Calculated properties

Ca2PtP2 (space group C2/m) by r2SCAN -> mean ε2 over 800–2500 nm (interband only, no Drude term) 8.0